{"formula": "Al3P2N", "sg": "I-4m2", "xc": "PBEsol", "crystal density [g cm⁻³]": 2.643, "average nearest-neighbour interatomic distance [Å]": 2.163, "cell parameter a [Å]": 3.640, "unit cell dimension c [Å]": 14.88, "average distance from the N site to its 4 nearest neighbors [Å]": 2.009}